Computed values

silver trifluoride (#178) by DFT (r2SCAN) -> G 14.4 GPa, elastic modulus (E) 38.3 GPa, negative ratio of transverse to axial strain 0.33, density 4.86 g/cc, bulk modulus −V(∂P/∂V) 35.7 GPa, elastic anisotropy index Aᵁ 1.1
Ir3SnPb2 (#155) by SCAN+rVV10 -> V/N 20 Å³/atom
film of BeSe (110) on CuInSe2 (101) by r2SCAN+rVV10 -> work of separation W_sep 0.268 J m⁻², shortest interfacial contact distance 2.28 Å, interfacial dipole energy 0.0592 eV
ordered Mg0.5Hg0.5Se (#8), p-type conduction by r2SCAN + spin-orbit coupling (remark: The undoped crystal's own electrons and holes change the coefficient by 10 μV/K or more up to 10¹⁸ per cm³ at 900 K, and the second set's often at heavier doping and lower temperature too. Those values hang on the gap, and on giving electrons and holes the same relaxation time. r2SCAN usually makes a gap too narrow. HSE06 gives these bands a gap of 1.43 eV) -> maximum PF/τ at 300 K 7.5 ×10¹⁰ W/(m K² s), maximum PF/τ at 600 K 22 ×10¹⁰ W/(m K² s), maximum PF/τ at 900 K 38 ×10¹⁰ W/(m K² s)
La4Y15Sc (#123) by DFT (r2SCAN) -> mean Bader atomic volume of lanthanum 37.5 Å3, mean Bader atomic volume of yttrium 33.0 Å3, mean Bader atomic volume of scandium 36.8 Å3
La4YN5 (#79) by DFT (r2SCAN) (remark: without LO-TO splitting) -> highest phonon wavenumber at q = 0 (without LO–TO splitting) 422 cm-1
CaMo2O4(100) slab (#227), outermost layer a half layer of Mo, subsurface 2 O by r2SCAN+U -> Mo surface-atom displacement along the outward normal, referenced to the slab center -0.45 Å
La3InSi (Fmm2) by DFT (r2SCAN) -> Fermi-level density of states 0.59 per eV per atom
AlIrO4 (#109) by hybrid DFT (HSE06) -> computed E_g (direct) 1.16 eV
Sr2PdPt4Sn3 (#115) by DFT (r2SCAN) -> CIE L* 78, color coordinate a* 4, CIE 1976 b* coordinate 7, chroma in the CIE L*a*b* colour space 8
Cd5InSb2As3 (#9) by HSE06+D3 -> HSE06 bulk modulus 64 GPa, shear modulus (HSE06) 28 GPa, modulus of elasticity (HSE06) 74 GPa, B/G 2.27, modulus of rigidity for the most compliant shear plane and direction 24.4 GPa
AgZn2Ga8 (#12) by DFT (r2SCAN) -> V/N 19 Å³/atom